| crystal | space group | method | remark | result |
|---|---|---|---|---|
| TiMn3 | Cm | r2SCAN meta-GGA | - | D$_{calc}$ 6.25 g/cm^3; crystal binding energy relative to isolated atoms 3.67 eV per atom; DOS(E$_{F}$) 0.60 per eV per atom |
| amorphous W$_{56}$N$_{39}$Pd$_{5}$ | - | r2SCAN meta-GGA | a learned potential made the glass | material density 14.5 g/cm^3 |
| orthorhombic Ca$_{8}$Al$_{2}$Bi | Immm, #71 | r2SCAN meta-GGA | - | D$_{calc}$ 2.74 g/cm^3 |
| TiV2S7 | P21/m | r2SCAN+rVV10 | - | D$_{calc}$ 3.38 g/cm^3; signed distance to the hull of all other phases (positive above) 27 meV/atom; crystal binding energy relative to isolated atoms 4.71 eV per atom; DOS(E$_{F}$) 0.16 per eV per atom |
| rhombohedral WTe$_{7}$S$_{16}$ | R$\bar{3}$m, #166 | HSE06+D3 | - | D$_{calc}$ 4.80 g/cm^3; signed distance to the hull of all other phases (positive above) 193 meV/atom |
| triclinic CuPt$_{7}$Sn$_{8}$Te$_{8}$ | P1, #1 | r2SCAN+rVV10 | - | D$_{calc}$ 10.00 g/cm^3; signed distance to the hull of all other phases (positive above) 43 meV/atom; crystal binding energy relative to isolated atoms 4.43 eV per atom; DOS(E$_{F}$) 0.21 per eV per atom |
| cubic Fe$_{6}$CoGe | Fm$\bar{3}$m, #225 | r2SCAN meta-GGA | - | D$_{calc}$ 8.08 g/cm^3; signed distance to the hull of all other phases (positive above) 109 meV/atom; crystal binding energy relative to isolated atoms 4.57 eV per atom; DOS(E$_{F}$) 0.85 per eV per atom |
| amorphous HfO$_{1.021}$N$_{0.653}$ | - | r2SCAN+rVV10 | a learned potential made the glass | material density 10.0 g/cm^3 |
| tetragonal GaPdMn$_{2}$N | P4/mmm, #123 | DFT (PBEsol) | not the ground state | D$_{calc}$ 8.302 g/cm^3; ⟨d$_{NN}$⟩ 2.068 Å; lattice parameter a 3.680 Å; lattice parameter c 4.432 Å; average distance from the Ga site to its 2 nearest neighbors 2.216 Å |
| CaYSn2 | P4/mmm | r2SCAN meta-GGA | - | D$_{calc}$ 5.582 g/cm^3; ⟨d$_{NN}$⟩ 3.318 Å; lattice parameter a 4.992 Å; lattice parameter c 4.374 Å; average distance from the Ca site to its 12 nearest neighbors 3.389 Å |
| monoclinic Li$_{3}$CrV$_{2}$O$_{6}$ | C2/m, #12 | r2SCAN+U | - | D$_{calc}$ 4.22 g/cm^3; signed distance to the hull of all other phases (positive above) 2 meV/atom |
| Pb2WO5 | P21/c | r2SCAN+rVV10 | - | D$_{calc}$ 8.36 g/cm^3; signed distance to the hull of all other phases (positive above) 24 meV/atom; crystal binding energy relative to isolated atoms 5.49 eV per atom |
| tetragonal KAuTe$_{2}$ | P4/mbm, #127 | r2SCAN meta-GGA | - | D$_{calc}$ 5.975 g/cm^3; ⟨d$_{NN}$⟩ 2.935 Å; lattice parameter a 8.271 Å; lattice parameter c 3.991 Å; average distance from the Te site to its 2 nearest neighbors 2.674 Å |
| Ta2Co21B6 | Fm-3m | r2SCAN meta-GGA | - | D$_{calc}$ 9.71 g/cm^3; crystal binding energy relative to isolated atoms 5.43 eV per atom; DOS(E$_{F}$) 0.69 per eV per atom |
| orthorhombic La$_{2}$CdGe$_{3}$ | Pnma, #62 | r2SCAN meta-GGA | - | D$_{calc}$ 6.67 g/cm^3; signed distance to the hull of all other phases (positive above) -7 meV/atom; crystal binding energy relative to isolated atoms 4.20 eV per atom; DOS(E$_{F}$) 0.15 per eV per atom |
| hexagonal TiAu$_{6}$ | P6$_{3}$/m, #176 | r2SCAN meta-GGA | - | D$_{calc}$ 16.97 g/cm^3; signed distance to the hull of all other phases (positive above) 50 meV/atom; crystal binding energy relative to isolated atoms 3.77 eV per atom; DOS(E$_{F}$) 0.46 per eV per atom |
| triclinic Au$_{3}$AlO$_{4}$ | P$\bar{1}$, #2 | r2SCAN meta-GGA | - | D$_{calc}$ 10.94 g/cm^3; signed distance to the hull of all other phases (positive above) 65 meV/atom; crystal binding energy relative to isolated atoms 4.20 eV per atom |
| monoclinic MnCr(PO$_{4}$)$_{2}$ | P2$_{1}$/m, #11 | r2SCAN+U | - | D$_{calc}$ 3.74 g/cm^3; signed distance to the hull of all other phases (positive above) 26 meV/atom |
| orthorhombic KAuIn$_{3}$Pb | Cmcm, #63 | r2SCAN meta-GGA | - | D$_{calc}$ 8.07 g/cm^3; signed distance to the hull of all other phases (positive above) 35 meV/atom; crystal binding energy relative to isolated atoms 2.66 eV per atom; DOS(E$_{F}$) 0.32 per eV per atom |
| orthorhombic Li$_{3}$AlO$_{3}$ | C222$_{1}$, #20 | r2SCAN meta-GGA | - | D$_{calc}$ 2.49 g/cm^3; signed distance to the hull of all other phases (positive above) 87 meV/atom; crystal binding energy relative to isolated atoms 4.88 eV per atom |
| tetragonal Pd$_{5}$Ag$_{4}$ | I4/mmm, #139 | r2SCAN meta-GGA | - | D$_{calc}$ 11.21 g/cm^3; signed distance to the hull of all other phases (positive above) 10 meV/atom; crystal binding energy relative to isolated atoms 3.61 eV per atom; DOS(E$_{F}$) 0.46 per eV per atom |
| BaHfN2 | R-3m | r2SCAN meta-GGA | - | D$_{calc}$ 9.16 g/cm^3; crystal binding energy relative to isolated atoms 5.87 eV per atom; DOS(E$_{F}$) 0.043 per eV per atom |
| amorphous Al44Si32Sc24 oxide | - | a learned potential | - | mass density ρ$_{m}$ 2.863 g/cm^3; total atomic number density 78.782 atoms/nm³; coordination number averaged over all cations 4.580 |
| amorphous Ge$_{49}$Sb$_{7}$Se$_{22}$Te$_{22}$ | - | r2SCAN+rVV10 | a learned potential made the glass | material density 5.23 g/cm^3 |